DFT results

Task: estimate the r2SCAN result for tetragonal Mg4Au3Ga (#123).
Answer: reflectance at 450 nm 82 %, reflectance at 550 nm 88 %, reflectance at 633 nm 88 % and reflectance at 650 nm 89 %

Task: estimate the HSE06 + SOC result for holes in AgAlSeS (Cc).
Answer: thermoelectric power (TEP) at 900 K with doping of 1e+18 per cubic centimetre 789 μV/K, thermoelectric power (TEP) at 900 K with doping of 1e+19 per cubic centimetre 591 μV/K, thermoelectric power (TEP) at 900 K with doping of 1e+20 per cubic centimetre 393 μV/K and thermoelectric power (TEP) at 900 K with doping of 1e+21 per cubic centimetre 198 μV/K

Q: What does r2SCAN+rVV10 give for C8H10N2OS (P-1)?
A: The conduction-band effective mass at 14° from [1−11] is 1.8 mₑ, the conduction-band effective mass at 3° from [011] is 3.0 mₑ and the conduction-band effective mass at 26° from [11−1] is 6.1 mₑ.

Q: What does rVV10 give for orthorhombic copper metagermanate (remark: not the ground state)?
A: The magnetic moment per atom is 0.20 μB per atom.

Task: estimate the r2SCAN with HSE06 band edges result for V_O in monoclinic dibarium trisilicate (Ba2Si3O8) (#14) (4e site (0.23, 0.23, 0.48)) (remark: further charges may be stable).
Answer: no. of unpaired e⁻ (charge +2) 0.00, no. of unpaired e⁻ (charge +1) 1 and no. of unpaired e⁻ (charge 0) 0.00

Task: estimate the r2SCAN + SOC result for p-type carriers in orthorhombic magnesium orthogermanate (Mg2GeO4) (#62).
Answer: thermoelectric power (TEP) at 600 K with doping of 1e+18 per cubic centimetre 757 μV/K, thermoelectric power (TEP) at 600 K with doping of 1e+19 per cubic centimetre 559 μV/K, thermoelectric power (TEP) at 600 K with doping of 1e+20 per cubic centimetre 362 μV/K and thermoelectric power (TEP) at 600 K with doping of 1e+21 per cubic centimetre 176 μV/K

Q: What does rVV10 give for θ-Fe4Al13 (C2/m)?
A: The mean atomic volume is 14.4 Å³ per atom.

Q: What does r2SCAN give for tetragonal Mg4Zn3Sn (#123)?
A: The mean atomic volume is 18.9 Å³ per atom.

Task: estimate the r2SCAN+rVV10 result for amorphous SiB0.562 (density 2.189 g/cm³) (remark: a learned potential made the glass).
Answer: elastic modulus 127.999 GPa, mean coordination number (MCN) 4.480, mean nearest-neighbour bond distance 2.134 Å, energy of formation 0.322 eV per atom and hydrostatic pressure -4.202 GPa

Task: estimate the r2SCAN result for Mn2FeSi (Pmmm).
Answer: magnetic moment per atom 0.00 μB per atom

Task: estimate the r2SCAN result for trigonal PtAg (#164) (cell parameters taken from AuAg).
Answer: ρ0λ within the basal plane 7.221 10⁻¹⁶ Ω m² and ρ0λ along c 18.21 10⁻¹⁶ Ω m²

Task: estimate the r2SCAN result for tetragonal La2Ni4GaSb3 (#115).
Answer: modulus of the gallium nuclear quadrupole coupling e²Qq/h 29.3 MHz and highest-frequency Ga NQR line 14.6 MHz

Q: What does r2SCAN give for monoclinic indium metaphosphate (InP3O9) (#9)?
A: The cV(298 K) is 0.576 J/(g K).

Q: What does r2SCAN+rVV10 shifted to the HSE06 gap give for triclinic C16H17BrClNO2 (#2)?
A: The energy at which direct absorption first reaches 1 per micrometre is 5.35 eV, the theoretical energy difference ΔE (absorption onset minus band gap) is 0.07 eV, the energy at which direct absorption first reaches 10 per micrometre is 5.48 eV, the absorption coefficient at 589 nm from direct transitions is 0.00 per μm and the theoretical maximum power conversion efficiency of a 0.5 μm thick solar cell from direct absorption is 0.0 %.

Q: What does r2SCAN with HSE06 band edges give for Mo on V's site in ZnV2O6 (Pbcn) (remark: further charges may be stable)?
A: The (0/+1) charge transition level above the VBM is 2.70 eV.

Task: estimate the r2SCAN result for trigonal EuAs2O6 (#162).
Answer: magnetic moment per atom 0.77 μB per atom